Computed values

potassium yttrium platinum antimonide KYPt2Sb2 in Pmm2 by PET-MAD-S 1.6 (machine-learned potential) → cell volume 144.8 Å³, number of atoms in the cell 6